Simulation summary

| compound | space group | theory | remark | result |
|---|---|---|---|---|
| Rh$_2$MnAl | P4/mmm | DFT (r2SCAN) | - | total magnetic moment 4.37 μB/formula unit |
| EuMnSiO4 | P212121 | PBE+U | - | net magnetic moment per f.u. 0.00 μ_B |
| SrCr$_2$ReO$_6$ | R$\bar{3}$ | r2SCAN+U | the magnetic order is undecided | total magnetic moment 3.0 μB/formula unit |
| MgBe$_2$Se$_3$ | Cmc2$_1$ | DFT (r2SCAN) | - | net magnetic moment 0.00 μB per formula unit |